DFT results

r²SCAN gives tetragonal Ta4Nb5Ru (P4/mmm) a bare conduction-electron plasma energy Ep of 6.60 eV, a lowest of the three principal unscreened plasma energies of 4.41 eV, a lowest volume plasmon energy Ep of 21.61 eV, a plasmonic quality factor −ε1/ε2 at 633 nm of 0.39, a solar-weighted absorptance of an optically thick sample of 33 % and a fraction of daylight transmitted by a 10-nm-thick film of 23 %.